DFT results

Compound; Symmetry; Method; Result
Ge2Nb3Te5; Pm-3m; r²SCAN; "unit-cell volume 920.8 Å³; number of atoms in the cell 40"
WN; P6₃mc; HSE06; unit-cell volume (Z = 8) 159.9 Å³
GeSb₃Te₆; R3̄m; r²SCAN+rVV10; "unit-cell volume (hexagonal axes) 1882 Å³; number of atoms in the cell 60"
Cu2Zn3HgB2Se8; C2; PBEsol; "unit-cell volume 636.8 Å³; number of formula units Z 2"